{"compound": "Bi₂RuFeO₆", "space_group": "#166", "method": "r²SCAN", "remark": "another spin order may be lower", "magnetic moment [μB per formula unit]": 6.0}
{"compound": "TiVGeC", "space_group": "P63mc", "method": "r²SCAN", "remark": "the magnetic order is undecided", "magnetic moment [μB per formula unit]": 0.47}
{"compound": "KNi(SeH)Se", "space_group": "#11", "method": "r²SCAN", "magnetic moment [μB per formula unit]": 0.00}
{"compound": "HfZr₂Zn", "space_group": "#63", "method": "r²SCAN", "magnetic moment [μB per formula unit]": 0.00}
{"compound": "Ba₂SrO₂", "space_group": "#63", "method": "r²SCAN", "magnetic moment [μB per formula unit]": 0.00}
{"compound": "L12 Ni3Fe", "space_group": "Pm-3m", "method": "DFT-LDA", "magnetic moment [μB per formula unit]": 4.66}
{"compound": "YbFe₂O₄", "space_group": "#166", "method": "BLYP", "magnetic moment [μB per formula unit]": 0.48}
{"compound": "Ba₂Bi₂NiTe₂O₁₂", "space_group": "#148", "method": "GGA-PBEsol", "remark": "another spin order may be lower", "magnetic moment [μB per formula unit]": 2.00}